Simulation summary

- Na2CrSiO4(CO3) [P21/m]: r2SCAN+U size of the Cr NMR quadrupolar coupling CQ 26.7 MHz, highest zero-field quadrupole resonance frequency of the Cr nuclei 14.5 MHz, electric field gradient (EFG) Vzz at silicon nuclei 1.50 ×10²¹ V/m², electric field gradient asymmetry η at the silicon nucleus 0.11, electric field gradient (EFG) Vzz at carbon nuclei 2.84 ×10²¹ V/m², electric field gradient asymmetry η at the carbon nucleus 0.42